With GGA-PBEsol, we obtain for intermetallic La2AgPt5Al4 in Cmmm a formation energy per atom of -0.95 eV per atom.
Calculations on Rh6PdPt in C2/m with r²SCAN yield an average Bader volume of Rh of 13.8 Å³, an average Bader volume of Pd of 13.9 Å³ and an average Bader volume of Pt of 15.6 Å³.
With r²SCAN with HSE06 band edges, we obtain for the point defect Al_Sn in olivine-type Mg2SnS4 a number of unpaired electrons (q = +1) of 0.00, a number of unpaired electrons (q = 0) of 1 and a number of unpaired electrons (q = -1) of 0.00.
With r²SCAN+D3(BJ), we obtain for a two-dimensional crystal of titanium tin sulfide (TiSn2S6) in P-31m (1L) a CBM depth below vacuum of 6.22 eV.
With r²SCAN+rVV10, we obtain for a P63/mmc Ti2GaN(0001)/Cmcm YGe(010) junction an ideal work of separation of 3.49 J/m2, a minimum distance across the interface d_min of 2.52 Å and a V_CPD of 0.43 eV.
Calculations on molybdenum iron carbide (Mo6Fe11C5) in C2/m with r²SCAN yield a volume of 11.2 Å3/atom.
Calculations on glassy Zr0.53Ti0.47Ox with r²SCAN+rVV10 (remark: a learned potential made the glass) yield a material density of 4.73 g/cm3.
With r²SCAN+rVV10, we obtain for C16H12MnN2O4 in P-1 a stiffness matrix element C45 of -4.8 GPa, a stiffness matrix element C46 of -2.7 GPa and a stiffness matrix element C56 of 5.5 GPa.